First-principles data

Within r2SCAN, cubic MgZrCuAg in F-43m is found to have a distance to the convex hull of 62 meV atom⁻¹, an E_coh of 3.67 eV per atom, a DOS at E_F of 0.41 per eV per atom, a Sommerfeld constant without mass enhancement of 3.84 mJ/(mol K²) and a density of 6.79 g/cm³. Within r2SCAN, rhombohedral Sc4CuAgGa2 in R-3m is found to have a distance to the convex hull of 10 meV atom⁻¹, an E_coh of 4.06 eV per atom, a DOS at E_F of 0.53 per eV per atom, a Sommerfeld constant without mass enhancement of 9.92 mJ/(mol K²) and a density of 5.46 g/cm³. tetragonal HfGeSe in P4/nmm was studied in PET-OMAD-S (machine-learned potential), where its softest optical mode frequency at q = 0 (negative if unstable) equals 86.35 cm-1, its orientation-averaged linear thermal expansion coefficient α_L(300 K) equals 10.12 10⁻⁶/K, its in-plane (⊥ c) coefficient of linear thermal expansion at 300 K equals 10.65 10⁻⁶/K, its linear thermal expansion coefficient parallel to the c axis at 300 K equals 9.050 10⁻⁶/K, its Grüneisen parameter at 300 K equals 1.604 and its isobaric heat capacity at 300 K equals 72.30 J/(mol K). Within r2SCAN, triclinic La4Fe2Sn5 in P-1 is found to have a distance to the convex hull of 109 meV atom⁻¹, an E_coh of 4.37 eV per atom, a DOS at E_F of 0.42 per eV per atom, a Sommerfeld constant without mass enhancement of 10.9 mJ/(mol K²), a density of 6.96 g/cm³ and a formation energy per atom including spin-orbit coupling of -0.609 eV per atom. monoclinic CaMnAl11 in C2/m was studied in r2SCAN, where its distance to the convex hull equals 21 meV atom⁻¹, its E_coh equals 3.58 eV per atom, its DOS at E_F equals 0.40 per eV per atom, its Sommerfeld constant without mass enhancement equals 12.2 mJ/(mol K²) and its density equals 2.95 g/cm³. Ni2PdZn8 in C2/m was studied in r2SCAN, where its distance to the convex hull equals 30 meV atom⁻¹, its E_coh equals 2.53 eV per atom, its DOS at E_F equals 0.25 per eV per atom, its Sommerfeld constant without mass enhancement equals 6.4 mJ/(mol K²) and its density equals 8.66 g/cm³. BaAl2O4 in P-31m was studied in r²SCAN, harmonic, where its ω_upper/ω_lower of the lowest phonon gap (r2SCAN, 1 if none) equals 1.05, its E_ZPE (r2SCAN) equals 77.3 meV atom⁻¹ and its entropy of lattice vibrations at 298 K at the r2SCAN level equals 134.4 J/(mol K). In the lab, BaAl2O4 (P63) shows a standard entropy of 148.6 J/(mol K) (298 K). Within r2SCAN, Sr6Mg23 in Fm-3m is found to have a heat capacity C_v at 50 K of 218 J/(mol K), a heat capacity C_v at 100 K of 484 J/(mol K), a heat capacity C_v at 200 K of 647 J/(mol K), a heat capacity C_v at 298 K of 687 J/(mol K), a heat capacity C_v at 600 K of 713 J/(mol K) and a heat capacity C_v at 1000 K of 719 J/(mol K). orthorhombic Sc6Ru4FeCo in Pmmm (1 + 1 superlattice) was studied in PBEsol+DMFT, where its electronic specific heat coefficient equals 70.13 mJ/(mol K²). tetragonal spinel CoMn2O4 was studied in r²SCAN+U, where its S_vib(50 K) equals 4.9 J/(mol K), its S_vib(100 K) equals 25.2 J/(mol K), its S_vib(200 K) equals 77.0 J/(mol K), its S_vib(298 K) equals 123.9 J/(mol K), its S_vib(600 K) equals 228.9 J/(mol K) and its S_vib(1000 K) equals 314.3 J/(mol K). tetragonal Rb2KCrF6 in I4/m was studied in r²SCAN+U, where its heat capacity C_v at 50 K equals 76 J/(mol K), its heat capacity C_v at 100 K equals 136 J/(mol K), its heat capacity C_v at 200 K equals 195 J/(mol K), its heat capacity C_v at 298 K equals 220 J/(mol K), its heat capacity C_v at 600 K equals 241 J/(mol K) and its heat capacity C_v at 1000 K equals 246 J/(mol K). Within r2SCAN, cubic GaAs2 in Pa-3 is found to have a softest optical mode frequency at q = 0 (negative if unstable) of 66.95 cm-1, an orientation-averaged linear thermal expansion coefficient α_L(300 K) of 13.53 10⁻⁶/K, a Grüneisen parameter at 300 K of 1.458, an isobaric heat capacity at 300 K of 73.65 J/(mol K) and a third-law entropy at 298.15 K of 112.74 J/(mol K). orthorhombic LuPtAl in Pnma was studied in r2SCAN, where its distance to the convex hull equals 0.0 meV atom⁻¹, its E_coh equals 5.79 eV per atom, its DOS at E_F equals 0.39 per eV per atom, its Sommerfeld constant without mass enhancement equals 2.73 mJ/(mol K²), its density equals 11.75 g/cm³ and its formation energy per atom including spin-orbit coupling equals -1.251 eV per atom. Sn2SeS in Pmn21 was studied in r²SCAN+rVV10, where its heat capacity C_v at 50 K equals 44.4 J/(mol K), its heat capacity C_v at 100 K equals 74.0 J/(mol K), its heat capacity C_v at 200 K equals 91.6 J/(mol K), its heat capacity C_v at 298 K equals 96.0 J/(mol K), its heat capacity C_v at 600 K equals 98.8 J/(mol K) and its heat capacity C_v at 1000 K equals 99.6 J/(mol K). orthorhombic BaP10 in Cmc21 was studied in r2SCAN, where its S_vib(50 K) equals 34 J/(mol K), its S_vib(100 K) equals 91 J/(mol K), its S_vib(200 K) equals 199 J/(mol K), its S_vib(298 K) equals 285 J/(mol K), its S_vib(600 K) equals 460 J/(mol K) and its S_vib(1000 K) equals 596 J/(mol K). orthorhombic Mo2Rh6Pt in Fmmm was studied in r2SCAN, where its distance to the convex hull equals 72 meV atom⁻¹, its E_coh equals 5.69 eV per atom, its DOS at E_F equals 0.95 per eV per atom, its Sommerfeld constant without mass enhancement equals 20.16 mJ/(mol K²), its density equals 13.01 g/cm³ and its formation energy per atom including spin-orbit coupling equals -0.183 eV per atom. LiTcBr6 in C2/m was studied in r²SCAN+rVV10, where its distance to the convex hull equals 87 meV atom⁻¹, its E_coh equals 2.86 eV per atom, its DOS at E_F equals 0.52 per eV per atom, its Sommerfeld constant without mass enhancement equals 9.76 mJ/(mol K²) and its density equals 4.55 g/cm³. BaAuAlSn2 in I4mm was studied in r2SCAN, where its distance to the convex hull equals 51 meV atom⁻¹, its E_coh equals 3.69 eV per atom, its DOS at E_F equals 0.35 per eV per atom, its Sommerfeld constant without mass enhancement equals 4.10 mJ/(mol K²), its density equals 7.55 g/cm³ and its formation energy per atom including spin-orbit coupling equals -0.580 eV per atom. Within PBEsol+DMFT, the (11-20) surface of BaNbRhO6 in P312 (7.9 Å film) (remark: doubtful: differences from other cells or methods may come from unequal k-meshes, smearings or other settings) is found to have an electronic specific heat coefficient of 25.803 mJ/(mol K²). Within r²SCAN, harmonic, hexagonal Zr2Nb2C3As in P63/mmc is found to have an ω_upper/ω_lower of the lowest phonon gap (r2SCAN, 1 if none) of 1.51, an E_ZPE (r2SCAN) of 59.3 meV atom⁻¹ and an entropy of lattice vibrations at 298 K at the r2SCAN level of 164.0 J/(mol K). Within r²SCAN+DMFT at 600 K with a fixed double counting, tetragonal Co9Ge4B2 in I-42m is found to have a DMFT magnetic-ion character of the band-edge states (lesser of the two edge values, 0 if there is no gap or a broad band defines it) of 0.00 % and an electronic heat capacity coefficient by DMFT of 50.7 mJ/(mol K²). Within r2SCAN, tetragonal YAlO2S in P4mm is found to have a heat capacity C_v at 50 K of 9.0 J/(mol K), a heat capacity C_v at 100 K of 34.5 J/(mol K), a heat capacity C_v at 200 K of 75.5 J/(mol K), a heat capacity C_v at 298 K of 96.5 J/(mol K), a heat capacity C_v at 600 K of 116.0 J/(mol K) and a heat capacity C_v at 1000 K of 121.5 J/(mol K). Within r2SCAN, rhombohedral Mg6In8Ga in R-3 is found to have a distance to the convex hull of 69 meV atom⁻¹, an E_coh of 2.21 eV per atom, a DOS at E_F of 0.36 per eV per atom, a Sommerfeld constant without mass enhancement of 12.6 mJ/(mol K²) and a density of 5.11 g/cm³. Within PBEsol+DMFT, NbVTe4 in P-3m1 (2 + 2 superlattice) is found to have an electronic specific heat coefficient of 22.248 mJ/(mol K²).